## Tb₇NiI₁₂ (space group R3̄)
r2SCAN+rVV10 results
mean atomic volume: 35.8 Å³/atom

## Ga₈As₇N (space group F4̄3m)
r2SCAN results
average linear thermal expansion coefficient at 300 K: 7.2 ×10⁻⁶ K⁻¹
average linear thermal expansion coefficient between 300 and 1000 K: 7.9 ×10⁻⁶ K⁻¹
fully quasi-harmonic thermal expansion coefficient at 300 K: 7.5 ×10⁻⁶ K⁻¹
average Gruneisen parameter at 300 K: 0.92
thermal pressure coefficient at 300 K: 1.6 MPa/K
ZPE-induced relative change in equilibrium volume: 0.43 % of volume

## Ti₃MoRu (space group Cmcm)
r2SCAN results
plasma frequency ω_p: 3.86 eV
RMS Fermi velocity: 3.26 ×10⁵ m/s
interconnect figure of merit ρλ: 12.3 ×10⁻¹⁶ Ω m²
minimum unscreened plasma frequency: 3.30 eV
largest principal plasma frequency: 4.12 eV
ρ × λ (best axis): 10.5 ×10⁻¹⁶ Ω m²

## cubic cesium fluoride (100)/1:2 ordered perovskite barium magnesium niobate (011̄1) stack
r2SCAN+rVV10 results
ideal work of separation: 1.61 J m-2
minimum atom–atom distance between film and substrate: 2.02 Å
dipole potential step across the interface: -2.30 eV